Computed values

Crystal & Method & Remark & Hole barrier [eV] \\
\hline
a-ZrO$_2$ covered by largely disordered LaZr & r²SCAN with HSE06 band edges & a learned potential made the glass; doubtful & 4.409 \\
crystalline IrZn on amorphous HfO2 with 7 O/nm² between them & r²SCAN with HSE06 band edges & a learned potential made the glass; doubtful & 2.673 \\
a-HfO$_2$ covered by SnTi & r²SCAN with HSE06 band edges & a learned potential made the glass; doubtful & 4.10 \\
a-HfSiO$_4$ covered by largely disordered La$_3$Zr & r²SCAN with HSE06 band edges & a learned potential made the glass; doubtful & 4.996 \\
a-ZrO$_2$ covered by Ga$_3$Y & r²SCAN with HSE06 band edges & a learned potential made the glass; doubtful & 4.20 \\
NbC(100)/BiOI monolayer & r²SCAN+rVV10 with HSE06 band edges & this method failed a lab check: a barrier's change between two contacts, against spectra & 2.63 \\
a-ZrO$_2$ covered by Ir & r²SCAN with HSE06 band edges & a learned potential made the glass; doubtful & 3.106 \\
a-Al$_2$O$_3$ covered by largely disordered BaNi, with 7 O/nm² at the interface & r²SCAN with HSE06 band edges & a learned potential made the glass; doubtful & 5.209 \\
a-HfSiO$_4$ covered by largely disordered Mg, with 4.5 O/nm² at the interface & r²SCAN with HSE06 band edges & a learned potential made the glass; doubtful & 5.068 \\
crystalline Rh3Cd on amorphous HfO2 with 4.5 O/nm² between them & r²SCAN with HSE06 band edges & a learned potential made the glass; doubtful & 2.382 \\
amorphous HfTiO4 on GaN & r²SCAN with hybrid band edges & a learned potential made the glass & 0.825 \\
GaN with an a-Sr$_{0.8}$Zr$_{0.2}$O$_{1.2}$ overlayer & r²SCAN with hybrid band edges & a learned potential made the glass & 0.273 \\